Calculated properties

With DFT (LDA), we obtain for La2NiSi3 in Pmm2 a volume of the unit cell of 119.8 Å³, a number of atoms in the cell of 6 and a volume per atom of 19.97 Å³.

Calculations on CdGeO3 in C2/c with hybrid DFT (HSE06) yield a cell volume of 526.8 Å³ and a number of formula units Z of 8.

With PET-MAD-S 1.6 (machine-learned potential), we obtain for TaMoGe2Si2 in Amm2 a volume of the conventional unit cell (Z = 2) of 175.6 Å³ and a volume per atom of 14.63 Å³.

With PET-OMat-S+D3(BJ) (machine-learned potential), we obtain for ZrSn3SSe7 in P3m1 a cell volume (Z = 1) of 300.1 Å³.

Calculations on Na2AgAuTe2 in Ama2 with DFT-PBEsol yield a cell volume of 1242 Å³ and a number of atoms in the cell of 48.

Calculations on wadsleyite-type Co2SiO4 with hybrid DFT (HSE06) yield a unit cell volume of 552.2 Å³ and a number of atoms in the cell of 56.

Calculations on BaAgZnIn in R3m with HSE12s yield a conventional cell volume (hexagonal axes, Z = 3) of 352.6 Å³.

Calculations on Ca4SSe3 in P4/mmm with DFT (r2SCAN) yield a cell volume of 204.0 Å³ and a number of formula units Z of 1.

Calculations on RuPtPdNi in Pmmm with PET-OMat-S (machine-learned potential) yield a unit cell volume (Z = 1) of 55.70 Å³.

With DFT (r2SCAN), we obtain for Mn4NiBi4 in P63/mmc a volume of the conventional unit cell (Z = 2) of 396.2 Å³ and a volume per atom of 22.01 Å³.

With EAM (force field), we obtain for NiCu4 in I4/m a unit cell volume of 117.6 Å³ and a number of formula units Z of 2.

Calculations on Pd9In2Sn in P-3m1 with DFT-PBEsol yield a unit cell volume of 187.9 Å³ and a number of atoms in the cell of 12.

With HISS, we obtain for AlB2-type ScB2 a unit cell volume of 29.71 Å³ and a number of formula units Z of 1.

Calculations on Cs2MnTeO6 in Imm2 with r2SCAN+U yield a unit-cell volume of 749.2 Å³ and a number of atoms in the cell of 40.

With r2SCAN+U, we obtain for VP2O7 in P21/c a volume of the conventional unit cell (40 atoms) of 501.2 Å³ and a volume per atom of 12.53 Å³.

With DFT (r2SCAN), we obtain for Hf4ZnInN2 in P-6m2 a cell volume of 128.9 Å³ and a number of atoms in the cell of 8.